Calculated properties

When Zr6FeBi2 (space group P-62m) is calculated with LDA, the volume of the unit cell is 187.7 Å³ and the number of formula units Z is 1. We ran PET-OMat-S (machine-learned potential) on Sc<sub>3</sub>Y<sub>2</sub>N<sub>5</sub> (space group I4/mmm, #139) and found that its cell volume V (20 atoms) is 258.2 Å³. We ran r²SCAN on Ti3V3C (space group Fd-3m) and found that its conventional cell volume (Z = 16) is 1539 Å³. When Mg<sub>2</sub>B<sub>3</sub> (space group C2/m, #12) is calculated with PBEsol, the cell volume is 132.1 Å³, the number of atoms in the cell is 10 and the volume per atom is 13.21 Å³. When Cr<sub>3</sub>Ni<sub>5</sub> (space group Cmmm, #65) is calculated with r²SCAN, the unit cell volume is 181.8 Å³ and the number of formula units Z is 2. We ran PBEsol on MgSbS<sub>2</sub>Br (space group C2/m, #12) and found that its cell volume is 453.6 Å³, its number of atoms in the cell is 20 and its volume per atom is 22.68 Å³. When Y<sub>2</sub>ZnSi (space group P2<sub>1</sub>/m, #11) is calculated with r²SCAN, the unit cell volume is 183.3 Å³ and the number of formula units Z is 2. We ran LDA on GaAlBi<sub>2</sub> (space group P-4m2, #115) and found that its unit cell volume is 125.9 Å³, its number of formula units Z is 1 and its volume per atom is 31.48 Å³. We ran PBEsol on Ba<sub>3</sub>Zn<sub>2</sub>P<sub>4</sub> (space group C2/m, #12) and found that its unit-cell volume is 448.0 Å³, its number of formula units Z is 2 and its volume per atom is 24.89 Å³. When InAsSe (space group Pbam, #55) is calculated with r²SCAN, the volume of the conventional unit cell is 682.6 Å³ and the number of formula units Z is 8. When Ca<sub>4</sub>BiTe<sub>2</sub>Br (space group I4/mmm, #139) is calculated with HSE06, the unit cell volume is 518.9 Å³ and the number of formula units Z is 2. When Sr<sub>4</sub>Bi<sub>6</sub>O<sub>19</sub> (space group I23, #197) is calculated with r²SCANh, the unit cell volume is 910.6 Å³ and the number of atoms in the cell is 58. When c-hafnium(IV) nitride is calculated with r²SCAN, the volume of the unit cell (28 atoms) is 301.8 Å³. When PrNi5 (space group P6/mmm) is calculated with revPBE, the cell volume V is 87.54 Å³ and the number of atoms in the cell is 6. When LuAlTa<sub>2</sub>O<sub>8</sub> (space group P2, #3) is calculated with PBEsol, the unit-cell volume (Z = 1) is 134.2 Å³. When Na<sub>2</sub>Ni<sub>3</sub>O<sub>5</sub> (space group C2/m, #12) is calculated with r²SCAN+U+rVV10, the conventional cell volume is 387.6 Å³ and the number of formula units Z is 4.